First-principles data

Task: estimate the r2SCAN result for La1 Pd9 Sn2 (P4/mmm, no. 123).
Answer: Re(ε) at 633 nm -1.6 and imaginary part of the relative permittivity at 633 nm 27